PET-OMat-S (machine-learned potential) gives YCo2NiB (P4/mmm) (at the lattice parameters of YRh2NiB) (remark: without LO-TO splitting) a highest optical phonon frequency at Γ of 564 1/cm.